Simulation summary

Compound, Space group, Method, C_abs/V of a small sphere in water (400–700 nm) [μm²/μm³], C_abs/V of a small sphere in water (700–1350 nm) [μm²/μm³]
YPdGe2, R-3m, r²SCAN, 14, 6.8
Ga, P-1, r²SCAN, 3.7, 1.5
La2RhPd3Sb4, P-4m2, r²SCAN, 19, 7.6
Cr2Ni9Ge, P4/mmm, r²SCAN, 12, 3.3
Rh3CuAl4, Pmmm, r²SCAN, 24, 5.9
ZrPd5, Cmmm, r²SCAN, 11, 4.6
Hf4CuSnC2, P-6m2, r²SCAN, 16, 6.1
ZrTa6Sn6, P6/mmm, r²SCAN, 13, 4.5
AcAsO, Cmcm, r²SCAN, 10, 4.9
MoNiP2, Pnma, r²SCAN, 11, 4.9
Sc6OsTe2, P-62m, r²SCAN, 18, 5.7
La2Pt4CuP3, P-4m2, r²SCAN, 14, 7.8